Calculated properties

rSCAN gives BeZnCd<sub>4</sub>S<sub>6</sub> [Cm] (remark: doubtful: it includes the strain energy of another functional's geometry) a mixing energy relative to BeCd<sub>2</sub>S<sub>3</sub> and ZnCd<sub>2</sub>S<sub>3</sub> in the Cmc21 structure of 3.706 meV atom⁻¹.